| Crystal | Space group | Functional | Incompressibility [GPa] |
|---|---|---|---|
| CuPd2Mg | Fm-3m | MACE-MPA-0 (machine-learned potential) | 116 |
| AlPd5Se | P4/mmm | DFT (r2SCAN) | 149 |
| Pd2CuGe | Cmcm | DFT (r2SCAN) | 161 |
| Ca3ScNP2 | Immm | MACE-MPA-0+D3(BJ) (machine-learned potential) | 77 |
| Mo4Sc2Si5 | Ibam | DFT (r2SCAN) | 191 |
| Ag4CuPd5 | P4/mmm | DFT (r2SCAN) | 145 |
| EuRhIn2 | Cmcm | DFT (r2SCAN) | 71 |
| MnCaO2 | R-3m | DFT (r2SCAN) | 137 |
| Ti6ON | P-31c | DFT (r2SCAN) | 165 |
| CuAsSe2 | Pnma | r2SCAN+rVV10 | 44 |
| Al4CuPdCa2 | Amm2 | DFT (r2SCAN) | 60 |
| SrNbSi2O7 | C2 | DFT (r2SCAN) | 144 |
| AgYS2 | P2/m | DFT (r2SCAN) | 55 |
| ordered SnAs0.5P0.5 | R-3m | DFT (r2SCAN) | 77 |
| Ga2Ag5Ba | Immm | DFT (r2SCAN) | 63 |
| GaIn2F5 | I4mm | r2SCAN+rVV10 | 16 |
| BiYCaSrO6 | P-1 | DFT (r2SCAN) | 132 |
| Ti3Hf2Sb2 | C2/m | DFT (r2SCAN) | 108 |
| GaNb2N | P63/mmc | DFT (r2SCAN) | 212 |
| Ga3Zr | I4/mmm | DFT (r2SCAN) | 108 |
| Cd3Pt4Ag | I4/mmm | PET-OMAD-S (machine-learned potential) | 164 |
| BaAu2SiTe4 | I222 | MACE-MPA-0 (machine-learned potential) | 23 |
| NiLa4S7 | C2/m | DFT (r2SCAN) | 64 |
| Ga3AlAs2Bi2 | Cmm2 | PET-OMAD-S (machine-learned potential) | 50 |
| Al2VTi3N2 | P3m1 | DFT-PBEsol | 171 |
| YLa3Ge2 | Immm | DFT (r2SCAN) | 54 |
| Mo3Tm2Si4 | P21/c | DFT (r2SCAN) | 171 |
| Cr3MoHf2 | R-3m | DFT (r2SCAN) | 108 |
| CoTeBr | P21/m | r2SCAN+rVV10 | 35 |
| NiNb2S4Se2 | C2/m | rVV10 | 43 |
| Ca2Pd2In3 | C2/m | PET-OMat-S (machine-learned potential) | 57 |
| Al3CuCo2 | P-3m1 | DFT (r2SCAN) | 159 |